DFT results

LDA run on AgCd2GaSe2S2 [Fmm2, orthorhombic] finished: θ_D from the mean sound velocity = 218.7 K
HISS run on Ir4Bi4TeSe3 [R3] finished: θ_D from the mean sound velocity = 312.2 K
PBEsol run on LiIn2GaI4 [P2/m, monoclinic] finished: θ_D from the mean sound velocity = 136.7 K, hole effective mass (harmonic mean over directions) = 0.183 m0